| Crystal | Symmetry | Theory | Result |
|---|---|---|---|
| ZnPbF6 | R-3 | PBEsol | conventional cell volume (hexagonal axes) 343.2 Å³; number of atoms in the cell 24 |
| Hf3ZrTa2Nb2Ge4 | C2 | PBEsol | conventional cell volume 430.3 Å³; number of formula units Z 2 |
| Sc2Zr2OsPt3 | Pn-3m | r2SCAN | conventional cell volume (16 atoms) 286.2 Å³ |
| BaSrAu2 | Amm2 | r2SCAN | conventional cell volume 253.1 Å³; number of atoms in the cell 8 |
| MgCu7 | Fm-3m | r2SCAN | conventional cell volume 387.8 Å³; number of atoms in the cell 32; volume per atom 12.12 Å³ |
| Nb4MgC2As | P-6m2 | PET-OMAD-S (machine-learned potential) | conventional cell volume (8 atoms) 119.3 Å³ |
| CoZn5O6 | P3m1 | CHGNet 0.3.0 (machine-learned potential) | conventional cell volume (Z = 1) 148.6 Å³; volume per atom 12.38 Å³ |
| rutile IrO2 | - | r2SCAN | conventional cell volume 63.66 Å³; number of formula units Z 2 |
| AsTeCl | C2/m | r²SCAN+rVV10 | conventional cell volume 321.0 Å³; number of formula units Z 4; volume per atom 26.75 Å³ |
| RbInGa2Br8 | P-3 | r²SCAN+rVV10 | conventional cell volume (12 atoms) 423.7 Å³ |
| Gd5Ru2O12 | C2/m | r2SCAN | conventional cell volume (38 atoms) 516.4 Å³; volume per atom 13.59 Å³ |
| LiZrCoSi | P4/nmm | r2SCAN | conventional cell volume (8 atoms) 108.6 Å³ |
| BeFeSi | I4mm | PBEsol | conventional cell volume (Z = 2) 57.30 Å³ |
| MgZnS2 | P3m1 | PBE | conventional cell volume (4 atoms) 86.60 Å³ |
| Rb3Sr2PaO6 | C2/m | r2SCAN | conventional cell volume (24 atoms) 455.5 Å³ |
| ScNiCuGa | F-43m | r2SCAN | conventional cell volume (16 atoms) 222.7 Å³ |
| Hf3N | P6322 | rMS-RPBEl | conventional cell volume (8 atoms) 138.2 Å³ |
| Hf2Co2Zn | Immm | PET-OMat-S (machine-learned potential) | conventional cell volume 155.4 Å³; number of formula units Z 2 |
| BTe | P63/mmc | optB86b-vdW | conventional cell volume (Z = 4) 166.2 Å³ |
| hexagonal ZrO | - | r2SCAN | conventional cell volume 77.21 Å³; number of atoms in the cell 6; volume per atom 12.87 Å³ |
| Cr(CO2)(C2O4) | Cmcm | r²SCAN+U+rVV10 | conventional cell volume 638.4 Å³; number of atoms in the cell 40 |
| AgZr2 | I4/mmm | SevenNet-0 (machine-learned potential) | conventional cell volume (Z = 2) 129.9 Å³ |
| Ba8CaCdSc2Ru2Mo2O24 | Pmm2 | r²SCAN+U+rVV10 | conventional cell volume 556.4 Å³; number of atoms in the cell 40 |
| Ag5AuSn2 | Amm2 | HSE06 | conventional cell volume (16 atoms) 312.5 Å³ |